Task: estimate the PET-OMAD-S (machine-learned potential) result for Ga2BAs3 [P3m1].
Answer: cell volume (Z = 1) 117.4 Å³

Q: What does PET-OMat-S (machine-learned potential) give for HfAu [Pmma]?
A: The cell volume is 77.92 Å³ and the number of formula units Z is 2.

Task: estimate the r²SCAN+U result for MgMnFeTaO6 [R3].
Answer: volume of the conventional unit cell (hexagonal axes) 326.4 Å³, number of formula units Z 3 and volume per atom 10.88 Å³

Q: What does r2SCAN give for Li2Ni3AlO6 [C2]?
A: The cell volume is 204.0 Å³ and the number of formula units Z is 2.

Task: estimate the r²SCAN+rVV10 result for C16H12Br2N4Zn [P-1].
Answer: cell volume V 794.5 Å³ and number of atoms in the cell 70

Task: estimate the AM05 result for TiZrW2N4 [Amm2].
Answer: unit-cell volume 164.2 Å³ and number of atoms in the cell 16

Q: What does PET-OMAD-S (machine-learned potential) give for α-berlinite (aluminum phosphate)?
A: The volume of the unit cell is 238.7 Å³ and the number of formula units Z is 3.

Task: estimate the PBE result for CsRbAu2 [I-42d].
Answer: unit cell volume 1058 Å³, number of atoms in the cell 16 and volume per atom 66.14 Å³

Task: estimate the SCAN result for zinc-blende CdTe [F-43m].
Answer: unit cell volume 275.7 Å³ and number of formula units Z 4

Q: What does r²SCAN+U give for Rb2KCoF6 [P-1]?
A: The unit cell volume is 344.0 Å³, the number of formula units Z is 2 and the volume per atom is 17.20 Å³.

Task: estimate the PBEsol result for Ti2PdNi3Al2 [P3m1].
Answer: unit-cell volume (Z = 1) 108.6 Å³ and volume per atom 13.58 Å³

Task: estimate the r2SCAN result for Zn2InO4 [P2/m].
Answer: cell volume V 532.1 Å³ and number of atoms in the cell 42

Task: estimate the r2SCAN result for CsK2Cu2F7 [I4/mmm].
Answer: unit cell volume (24 atoms) 363.1 Å³

Task: estimate the PBEsol result for Pd2Au3In2Ge3 [P2/m].
Answer: unit cell volume 185.4 Å³ and number of atoms in the cell 10

Task: estimate the r²SCAN+D3(BJ) result for Li5ZnCu [C2].
Answer: unit cell volume (Z = 2) 203.3 Å³

Task: estimate the r²SCAN+rVV10 result for Nb5In2 [I4/mmm].
Answer: cell volume (14 atoms) 264.0 Å³ and volume per atom 18.86 Å³